Simulation summary

Within DFT (PBEsol), the Fe-Cu compound Fe<sub>5</sub>Cu<sub>3</sub> (I4/mmm) (remark: another spin order may be lower) is found to have a total spin moment of 12.77 μB per formula unit. Within mTASK, YVNO (P4/mmm) is found to have a net magnetic moment of 0.00 μB per formula unit. Na<sub>2</sub>ZnSiO<sub>4</sub> (sodium zinc orthosilicate) (I-42m) was studied in r2SCAN meta-GGA, where its total spin moment equals 0.00 μB per formula unit. Within r2SCAN meta-GGA, orthorhombic chromium vanadate (Cmcm) (remark: other calculations of this phase find no net moment) is found to have a magnetic moment per formula unit of 3.0 μB. Within r²SCAN+rVV10, CoSn<sub>15</sub>Te<sub>16</sub> (cobalt tin telluride) (P1) is found to have a net moment of 0.08 μB/formula unit. Within r2SCAN meta-GGA, RbBaHgSb (rubidium barium mercury antimonide) (F-43m) is found to have a magnetic moment per formula unit of 0.00 μB. Within r2SCAN meta-GGA, FePdPt2 (P4/mmm) (remark: other calculations of this phase find no net moment) is found to have a total magnetic moment of 4.64 μB/formula unit. the Pd-Ni compound PdNi<sub>5</sub> (P-6m2) was studied in AM05+SOC (remark: another spin order may be lower), where its magnetic moment equals 3.54 μB per formula unit. the Mg-Ga-Al compound MgGaAl<sub>2</sub> (P4/mmm) was studied in r2SCAN meta-GGA, where its total magnetic moment equals 0.00 μB/formula unit. Within OFR2, ZnMn<sub>2</sub>TiO<sub>6</sub> (zinc manganese titanium oxide) (R3) (remark: another spin order may be lower) is found to have a magnetic moment of 2.0 μB/formula unit. dittmarite-type KH<sub>2</sub>MnPO<sub>5</sub> was studied in rSCAN (remark: not the ground state), where its magnetic moment equals 5.0 μB per formula unit. Within HSEsol, Ba<sub>2</sub>HgO<sub>2</sub>I<sub>2</sub> (C2/m) is found to have a total spin moment per formula unit of 0.00 μB. TaSe (tantalum selenide) (R-3m) was studied in r²SCAN+D4, where its magnetic moment per formula unit equals 0.00 μB. Within r2SCAN meta-GGA, AgAlGe (silver aluminum germanide) (Ama2) is found to have a total magnetic moment of 0.00 μB per formula unit. Th<sub>3</sub>Co<sub>2</sub>Ge<sub>7</sub> (thorium cobalt germanide) (Cmmm) was studied in r2SCAN meta-GGA, where its net magnetic moment equals 0.00 μB/formula unit. Ba<sub>3</sub>CeTiS<sub>6</sub> (barium cerium titanium sulfide) (R-3c) was studied in r²SCAN+rVV10, where its total spin moment equals 1.00 μB per formula unit. K<sub>2</sub>Cu(SeO<sub>3</sub>)<sub>2</sub> (C2/m) was studied in r2SCAN meta-GGA, where its total spin moment equals 0.00 μB/formula unit. Within r2SCAN meta-GGA, Fe(OH)3 (P63) is found to have a total spin moment of 0.00 μB per formula unit. Within DFT (PBE), NiSO4·H2O (C2/c) is found to have a net magnetic moment per f.u. of 0.00 μB. PdAs<sub>2</sub>O<sub>6</sub> (palladium metaarsenate) (P-31m) was studied in r²SCANh, where its net magnetic moment per f.u. equals 0.00 μB. Within r2SCAN meta-GGA, Li<sub>4</sub>Al<sub>8</sub>Nb<sub>3</sub>VN<sub>16</sub> (P2<sub>1</sub>) is found to have a net moment of 0.00 μB/formula unit. ZrGe<sub>2</sub> (zirconium digermanide) (Cmcm) was studied in r2SCAN meta-GGA, where its net magnetic moment equals 0.00 μB per formula unit. Within DFT-LDA, SrFe<sub>2</sub>Se<sub>6</sub> (strontium iron selenide) (P-31m) (remark: another spin order may be lower) is found to have a magnetic moment of 1.74 μB/formula unit. the Th-Sc-Al compound ThScAl (I4/mmm) was studied in r2SCAN meta-GGA, where its net magnetic moment per f.u. equals 0.00 μB.